15R-zinc sulfide / r2SCAN+rVV10 / unit cell volume (hexagonal axes) 580.8 Å³ / number of formula units Z 15
gadolinium monosilicide [Pnma, no. 62] / r2SCAN0 / cell volume (8 atoms) 178.2 Å³ / volume per atom 22.28 Å³
ZnSnO$_2$ [Pm, no. 6] / rev-vdW-DF2 / conventional cell volume 61.03 Å³ / number of atoms in the cell 4 / volume per atom 15.26 Å³
PdCo$_2$Ge$_2$ [P4/mbm, no. 127] / DFT-PBEsol / unit-cell volume (Z = 2) 125.1 Å³
Gd(CN$_2$)Cl [P2$_1$/m, no. 11] / DFT-r2SCAN / unit cell volume (Z = 2) 146.0 Å³
YScAlInN$_4$ [Pmm2, no. 25] / DFT-PBEsol / volume of the unit cell (8 atoms) 94.62 Å³
tetragonal SiS2 [I-42d] / PET-OMat-S (machine-learned potential) / unit-cell volume (Z = 4) 279.2 Å³
Nb$_3$Cu$_2$As$_4$ [P$\bar{3}$m1, no. 164] / DFT-r2SCAN / unit cell volume (Z = 1) 153.2 Å³
Tl2Ti2O5 [C2/m] / DFT-r2SCAN / unit cell volume (18 atoms) 291.6 Å³
Rh$_3$Co$_5$ [I$\bar{4}$m2, no. 119] / PET-OMat-S (machine-learned potential) / unit cell volume (Z = 2) 195.3 Å³
NiAs-type IrSn [P6$_3$/mmc, no. 194] / DFT-HSE06 / volume of the conventional unit cell 77.06 Å³ / number of atoms in the cell 4 / volume per atom 19.26 Å³
In$_5$Cu [P$\bar{3}$m1, no. 164] / DFT-HSE06 / unit-cell volume 143.3 Å³ / number of atoms in the cell 6 / volume per atom 23.88 Å³